{"compound": "RuVTe3", "space_group": "P21/m", "system": "(100) surface", "method": "r2SCAN+rVV10", "surface energy σ [J m⁻²]": 0.2}